Compound; Space group; Functional; Unit cell volume (76 atoms) [Å³]; Volume per atom [Å³]
Sb4Si3O12; #220; DFT-PBEsol; 1079; 14.20